[r²SCAN+U] lanthanum cobaltate (C2/c, monoclinic): mean electron mass = 1.30 electron masses
[HSE06] C5FeS5 (C2/c): mean electron mass = 2.84 electron masses
[r²SCAN+D3(BJ)-ATM] HgRh2O4 (Fd-3m) (remark: doubtful): mean electron mass = 0.55 electron masses
[r²SCAN+U] CaMn2O(PO4)2 (Pnma, orthorhombic): mean electron mass = 1.60 electron masses
[PBEsol] Cd6MgZnS6Se2 (Fmm2), +1.2% biaxial strain in the (010) plane: mean electron mass = 0.12 electron masses
[PBEsol] Ga2TiO5 (Cmcm, orthorhombic): mean electron mass = 1.37 electron masses
[r²SCAN+rVV10] CsRbSiSeS2 (C2/m, monoclinic): mean electron mass = 1.30 electron masses
[r²SCAN+rVV10] K2AtCl (R-3m): mean electron mass = 0.35 electron masses
[PBEsol] AgAuAl2S4 (P3m1, trigonal), 1 + 1 superlattice: mean electron mass = 0.33 electron masses
[r²SCAN+U] CrPaO4 (Pbcn, orthorhombic): mean electron mass = 39.00 electron masses
[r²SCAN+U] LiCrGe2O6 (C2/c, monoclinic): mean electron mass = 2.20 electron masses
[r²SCAN+rVV10] Cs2YbBr4 (I4/mmm, tetragonal): mean electron mass = 0.37 electron masses
[r²SCAN+U] CoSb(PO4)2 (P-1, triclinic): mean electron mass = 1.70 electron masses
[r2SCAN] Ba2TcO4 (I4/mmm, tetragonal): mean electron mass = 0.69 electron masses
[LDA] ZnIn3PSe4 (P1, triclinic): mean electron mass = 0.09 electron masses